DFT results

At the HSE06 level, free carriers (electrons) in NaSmTe2 (#166) shows a Seebeck coefficient (1e+18 cm⁻³ doping, 900 K) of -655 uV/K, a Seebeck coefficient (1e+19 cm⁻³ doping, 900 K) of -457 uV/K, a Seebeck coefficient (1e+20 cm⁻³ doping, 900 K) of -264 uV/K and a Seebeck coefficient (1e+21 cm⁻³ doping, 900 K) of -104 uV/K.

At the r2SCAN + spin-orbit coupling level, holes in La2O2(O2) (C2/m) shows a Seebeck coefficient (1e+18 cm⁻³ doping, 900 K) of 868 uV/K, a Seebeck coefficient (1e+19 cm⁻³ doping, 900 K) of 670 uV/K, a Seebeck coefficient (1e+20 cm⁻³ doping, 900 K) of 472 uV/K and a Seebeck coefficient (1e+21 cm⁻³ doping, 900 K) of 274 uV/K.

At the r2SCAN + spin-orbit coupling level, free carriers (electrons) in MgSnTeO6 (#150) shows a Seebeck coefficient (1e+18 cm⁻³ doping, 900 K) of -499 uV/K, a Seebeck coefficient (1e+19 cm⁻³ doping, 900 K) of -304 uV/K and a Seebeck coefficient (1e+20 cm⁻³ doping, 900 K) of -131 uV/K.

According to r2SCAN + spin-orbit coupling, free carriers (electrons) in C15b Laves phase MgCu4Sn (remark: The undoped crystal's own electrons and holes change the coefficient by 10 μV/K or more up to 10²¹ per cm³ at 300 K, up to 10²¹ at 600 K and up to 10²¹ at 900 K, and the second set's often at heavier doping and lower temperature too. Those values, of which some even have their sign reversed, hang on the overlap, and on giving electrons and holes the same relaxation time. r2SCAN can close a real gap. HSE06 gives these bands no gap) has a Seebeck coefficient (1e+18 cm⁻³ doping, 900 K) of 17 uV/K, a Seebeck coefficient (1e+19 cm⁻³ doping, 900 K) of 17 uV/K, a Seebeck coefficient (1e+20 cm⁻³ doping, 900 K) of 16 uV/K and a Seebeck coefficient (1e+21 cm⁻³ doping, 900 K) of 9 uV/K.

At the HSE06 + spin-orbit coupling level, free carriers (electrons) in Al(IO3)3 (#173) shows a Seebeck coefficient (1e+18 cm⁻³ doping, 900 K) of -709 uV/K, a Seebeck coefficient (1e+19 cm⁻³ doping, 900 K) of -511 uV/K, a Seebeck coefficient (1e+20 cm⁻³ doping, 900 K) of -316 uV/K and a Seebeck coefficient (1e+21 cm⁻³ doping, 900 K) of -142 uV/K.

At the r2SCAN + spin-orbit coupling level, holes in Al2SnS4 (Cccm) shows a Seebeck coefficient (1e+18 cm⁻³ doping, 900 K) of 644 uV/K, a Seebeck coefficient (1e+19 cm⁻³ doping, 900 K) of 448 uV/K, a Seebeck coefficient (1e+20 cm⁻³ doping, 900 K) of 261 uV/K and a Seebeck coefficient (1e+21 cm⁻³ doping, 900 K) of 97 uV/K.

At the HSE06 + spin-orbit coupling level, hole-type charge carriers in double perovskite NaLa2TaO6 shows a Seebeck coefficient (1e+18 cm⁻³ doping, 900 K) of 839 uV/K, a Seebeck coefficient (1e+19 cm⁻³ doping, 900 K) of 640 uV/K, a Seebeck coefficient (1e+20 cm⁻³ doping, 900 K) of 442 uV/K and a Seebeck coefficient (1e+21 cm⁻³ doping, 900 K) of 243 uV/K.

At the HSE06 + spin-orbit coupling level, free carriers (electrons) in Y2AgP2O (#12) shows a Seebeck coefficient (1e+18 cm⁻³ doping, 900 K) of -20 uV/K, a Seebeck coefficient (1e+19 cm⁻³ doping, 900 K) of -129 uV/K, a Seebeck coefficient (1e+20 cm⁻³ doping, 900 K) of -184 uV/K and a Seebeck coefficient (1e+21 cm⁻³ doping, 900 K) of -45 uV/K.

At the HSE06 + spin-orbit coupling level, free carriers (electrons) in Ba2Nb6O15(TeO3)2 (#12) shows a Seebeck coefficient (1e+18 cm⁻³ doping, 900 K) of -769 uV/K, a Seebeck coefficient (1e+19 cm⁻³ doping, 900 K) of -570 uV/K, a Seebeck coefficient (1e+20 cm⁻³ doping, 900 K) of -372 uV/K and a Seebeck coefficient (1e+21 cm⁻³ doping, 900 K) of -177 uV/K.

According to r2SCAN + spin-orbit coupling, electrons in Na3OCl (Pm-3m) has a Seebeck coefficient (1e+18 cm⁻³ doping, 900 K) of -515 uV/K, a Seebeck coefficient (1e+19 cm⁻³ doping, 900 K) of -319 uV/K and a Seebeck coefficient (1e+20 cm⁻³ doping, 900 K) of -141 uV/K.

According to HSE06 + spin-orbit coupling, free carriers (electrons) in BaHfOS2 (#123) has a Seebeck coefficient (1e+18 cm⁻³ doping, 900 K) of -537 uV/K, a Seebeck coefficient (1e+19 cm⁻³ doping, 900 K) of -340 uV/K and a Seebeck coefficient (1e+20 cm⁻³ doping, 900 K) of -160 uV/K.

According to r2SCAN + spin-orbit coupling, electrons in SrTaSbO6 (P-31c) has a Seebeck coefficient (1e+18 cm⁻³ doping, 900 K) of -671 uV/K, a Seebeck coefficient (1e+19 cm⁻³ doping, 900 K) of -473 uV/K, a Seebeck coefficient (1e+20 cm⁻³ doping, 900 K) of -274 uV/K and a Seebeck coefficient (1e+21 cm⁻³ doping, 900 K) of -85 uV/K.

According to r2SCAN + spin-orbit coupling, electrons in MgCdSe2 (R3m) has a Seebeck coefficient (1e+18 cm⁻³ doping, 900 K) of -406 uV/K, a Seebeck coefficient (1e+19 cm⁻³ doping, 900 K) of -217 uV/K and a Seebeck coefficient (1e+20 cm⁻³ doping, 900 K) of -77 uV/K.

According to HSE06 + spin-orbit coupling, free carriers (electrons) in alpha-SrSiO3 (#15) has a Seebeck coefficient (1e+18 cm⁻³ doping, 900 K) of -538 uV/K, a Seebeck coefficient (1e+19 cm⁻³ doping, 900 K) of -342 uV/K and a Seebeck coefficient (1e+20 cm⁻³ doping, 900 K) of -159 uV/K.

According to r2SCAN + spin-orbit coupling, hole-type charge carriers in LuSF (#166) has a Seebeck coefficient (1e+18 cm⁻³ doping, 900 K) of 675 uV/K, a Seebeck coefficient (1e+19 cm⁻³ doping, 900 K) of 478 uV/K, a Seebeck coefficient (1e+20 cm⁻³ doping, 900 K) of 286 uV/K and a Seebeck coefficient (1e+21 cm⁻³ doping, 900 K) of 116 uV/K.

At the r2SCAN + spin-orbit coupling level, free carriers (electrons) in YAG (Y3Al5O12) shows a Seebeck coefficient (1e+18 cm⁻³ doping, 900 K) of -646 uV/K, a Seebeck coefficient (1e+19 cm⁻³ doping, 900 K) of -448 uV/K, a Seebeck coefficient (1e+20 cm⁻³ doping, 900 K) of -253 uV/K and a Seebeck coefficient (1e+21 cm⁻³ doping, 900 K) of -73 uV/K.